First-principles data

Ga5P4As [R-3m, #166] was studied in PBEsol, where its cell volume V (hexagonal axes, 30 atoms) equals 507.5 Å³.